crystal	symmetry	method	conventional cell volume [Å³]	number of formula units Z
monoclinic TiTaSi4	P21/m	DFT-PBE	177.3	2